{"formula": "Nd2Ni2Al(011) slab", "sg": "No. 71", "case": "terminated by Nd over Ni", "xc": "r2SCAN meta-GGA", "isotropic surface stress f (tensile positive) [N/m]": 1.6}
{"formula": "sudburyite (PdSb)", "sg": "No. 194", "case": "(10-10) face, terminated by Sb over 2 Pd", "xc": "r2SCAN meta-GGA", "isotropic surface stress f (tensile positive) [N/m]": 0.6}
{"formula": "K8Na3Tl13(0001) slab", "sg": "No. 166", "case": "terminated by half a layer of Na over 3 Tl", "xc": "r2SCAN meta-GGA", "isotropic surface stress f (tensile positive) [N/m]": 0.2}
{"formula": "SrIr2O6(10-11) slab", "sg": "No. 162", "case": "terminated by 2 O over Ir", "xc": "r2SCAN meta-GGA", "isotropic surface stress f (tensile positive) [N/m]": 0.7}
{"formula": "SrNi2Si2(110) slab", "sg": "No. 63", "case": "terminated by 2 Si over SrNi2", "xc": "r2SCAN meta-GGA", "isotropic surface stress f (tensile positive) [N/m]": 1.3}
{"formula": "Bi10Se3(01-12) slab", "sg": "No. 166", "case": "terminated by Se over Bi, Bi, Bi and Bi", "xc": "r2SCAN+rVV10", "isotropic surface stress f (tensile positive) [N/m]": 1.0}
{"formula": "monoclinic Ta6S(100) slab", "case": "terminated by Ta over Ta and TaS", "xc": "r2SCAN meta-GGA", "isotropic surface stress f (tensile positive) [N/m]": 1.4}
{"formula": "LaNiIn4(010) slab", "sg": "No. 63", "case": "terminated by half a layer of In over In", "xc": "r2SCAN meta-GGA", "isotropic surface stress f (tensile positive) [N/m]": 0.8}